Formula  Space group  Case  Functional  3rd-order/2nd-order force ratio in percent for thermal displacements with classical statistics  Percent of heat-carrying phonon scattering due to four-phonon processes  Coherence contribution to lattice thermal conductivity in percent
CdI2-type Cl2V  -  at 300 K  r2SCAN+U+rVV10  20  15  0.00
Ba2HMnO9V2  P21/m  at 300 K  r2SCAN+U  16  20  25